Calculated properties

At the PBE level, SiC (#156) shows a cell volume (Z = 3) of 65.46 Å³. At the r2SCAN level, Ru3PtAl4 (R-3m) shows a unit cell volume (hexagonal axes) of 321.0 Å³ and a number of atoms in the cell of 24.